Calculated properties

orthorhombic ZnGeN2 (Pna21), (100) surface, ending in ZnGeN2 over ZnGeN2, from the bulk band edges; r2SCAN meta-GGA; surface ionisation energy: 6.14 eV
Ru3Hf2Sb2 (R3m), (01-12) slab, top layer half a plane of Ru, then 2 Hf, from the bulk band edges; r2SCAN meta-GGA; surface ionisation energy: 3.56 eV
NdCsSe2 (R-3m), (10-14) slab; r2SCAN+rVV10 (remark: 4f levels left out); surface ionisation energy: 4.56 eV
Pb2GaLiO6 (P-31m), (10-10) slab, 9.3 Å film; DFT (PBEsol); surface ionisation energy: 6.36 eV